{"formula": "Sn2SiN4", "sg": "Imma", "xc": "SOGGA", "theoretical bandgap energy [eV]": 0.84}
{"formula": "monoclinic Cu2GeS3", "sg": "No. 9", "xc": "HSE06 + SOC", "relaxation-time-normalized electrical conductivity of the undoped crystal at 600 K [×10¹⁸ per Ω m s]": 4.1e-05, "relaxation-time-normalized electrical conductivity of the undoped crystal at 900 K [×10¹⁸ per Ω m s]": 0.0038}
{"formula": "Cs2SeI6", "sg": "No. 225", "xc": "r²SCAN+rVV10", "energy above hull (E_hull) [meV atom⁻¹]": 0.0, "cohesive energy [eV per atom]": 2.29, "ρ_calc [g cm⁻³]": 4.89, "formation energy E_f calculated with spin–orbit coupling (SOC) [eV per atom]": -0.846}
{"formula": "Ca2Zn3Ge", "sg": "No. 26", "xc": "DFT (r2SCAN)", "ρλ along the worst axis [×10⁻¹⁶ Ω m²]": 51.6}
{"formula": "Sr(NO3)2", "sg": "No. 43", "xc": "DFT (r2SCAN)", "shortest N–O distance [Å]": 1.23, "shortest Sr–O distance [Å]": 2.60}
{"formula": "TiSn2S4Se2", "sg": "No. 164", "xc": "r²SCAN+rVV10", "lowest zone-centre optic mode frequency (negative when imaginary) [cm-1]": 19.81}
{"formula": "Sc4CSeS2", "sg": "No. 139", "xc": "DFT-PBEsol", "formation energy from the elements [eV per atom]": -1.58}
{"formula": "Ba4Mg3Zn2", "sg": "No. 12", "xc": "DFT (r2SCAN)", "barium 5p occupation number per atom": 6.0, "Ba 5p-band center vs. EF (occupied states) [eV]": -14.41, "zinc 3d occupation number per atom": 10, "Zn 3d-band center vs. EF (occupied states) [eV]": -7.24}
{"formula": "LaClAt2", "sg": "No. 160", "xc": "rev-vdW-DF2", "bulk modulus K [GPa]": 20}
{"formula": "LaTa3O9", "sg": "No. 62", "case": "La vacancy (V_La)", "xc": "hybrid DFT (HSE06)", "remark": "further charges may be stable", "(-1/-3) charge transition level above the VBM [eV]": 1.23, "(-1/-3) charge transition level below the CBM [eV]": 3.07}
{"formula": "Ti3Pb", "sg": "No. 223", "xc": "hybrid DFT (HSE06)", "theoretical bandgap energy [eV]": 0.00}
{"formula": "Pb4CdSTe4", "sg": "No. 160", "xc": "hybrid DFT (HSE06)", "lowest zone-centre optic mode frequency (negative when imaginary) [cm-1]": 21.46}
{"formula": "alpha-Fe2O3", "sg": "No. 167", "case": "(11-20) surface, 4.7 Å film", "measured": "Fe2O3 (α, R-3c): surface electron affinity 4.5 eV", "xc": "DFT (r2SCAN)", "surface EA [eV]": 5.52}
{"formula": "Rb2CdSn", "sg": "No. 63", "case": "neutral Cd vacancy (V_Cd), 32-atom cell", "xc": "DFT (r2SCAN)", "average outward displacement of the defect's nearest neighbors [Å]": -0.307, "maximum displacement of a host atom from its unrelaxed position [Å]": 0.307}
{"formula": "Pb2CdS2Se", "sg": "No. 8", "xc": "SevenNet-l3i5 (machine-learned potential)", "lowest zone-centre optic mode frequency (negative when imaginary) [cm-1]": 31.98}
{"formula": "ZnSe", "sg": "No. 160", "measured": "ZnSe (F-43m): shear modulus 29 GPa (polycrystal, 298 K), Young's modulus 71 GPa (polycrystal), bulk modulus 61.8 GPa; ZnSe (sphalerite, F-43m): Poisson's ratio 0.28 (CVD material); ZnSe (zincblende, F-43m): density 5.27 g/cm³", "xc": "DFT (r2SCAN)", "shear modulus G [GPa]": 29.6, "elastic modulus [GPa]": 77.1, "Poisson ratio (ν)": 0.30, "ρ_calc [g cm⁻³]": 5.27, "bulk modulus under hydrostatic loading [GPa]": 65.0, "universal anisotropy index A^U": 0.22}
{"formula": "Y6SnS4", "sg": "No. 63", "xc": "DFT (r2SCAN)", "plasma energy ħω_p [eV]": 2.22, "Fermi velocity vF (rms) [×10⁵ m/s]": 3.47, "product of electrical resistivity ρ and carrier mean free path λ [×10⁻¹⁶ Ω m²]": 38.7, "lowest free-carrier plasma energy [eV]": 1.74, "largest principal value of ωp [eV]": 2.46, "figure of merit ρλ along the optimal transport axis [×10⁻¹⁶ Ω m²]": 30.1}
{"formula": "Sr3PbTe4", "sg": "No. 123", "case": "neutral Sr antisite on the Pb site (Sr_Pb), 32-atom cell", "xc": "DD-PBE0", "theoretical largest eigenvalue gap in the neighborhood of the Fermi level [eV]": 2.137, "theoretical ε(lowest unoccupied) − ε(highest occupied) [eV]": 2.137}
{"formula": "SbSe2", "sg": "No. 12", "xc": "DD-r²SCANH with spin-orbit coupling", "theoretical bandgap energy [eV]": 1.12}
{"formula": "amorphous Co68Ga20Zr12", "xc": "DFT (r2SCAN)", "remark": "a learned potential made the glass", "volumetric mass density [g cm⁻³]": 8.336, "ΔEf [eV per atom]": -0.078}
{"formula": "Im-3m Mo(110) on P42/mnm MgF2(100)", "xc": "r²SCAN+rVV10", "shortest film–substrate distance [Å]": 2.25, "dipole potential step across the interface [eV]": -0.104}
{"formula": "Y3Cu4In7", "sg": "No. 12", "xc": "DFT (r2SCAN)", "indium 5p occupation number per atom": 2.4, "In 5p-band center vs. EF (occupied states) [eV]": -2.96}
{"formula": "ZrSiS", "sg": "No. 129", "xc": "DFT (r2SCAN)", "main component Vzz of the EFG tensor at S [×10²¹ V/m²]": -2.09, "quadrupole asymmetry parameter for sulfur": 0.00, "S quadrupolar coupling constant CQ (absolute value) [MHz]": 3.51, "max. NQR freq. (S) [MHz]": 1.75}
{"formula": "Bi2NiO6", "sg": "P42/mnm", "xc": "DFT (r2SCAN)", "largest atomic magnetic moment [μ_B]": 1.60, "saturation magnetization [T]": 0.00, "ferromagnetic stabilization energy relative to the lowest competing magnetic order [meV per magnetic atom]": -17}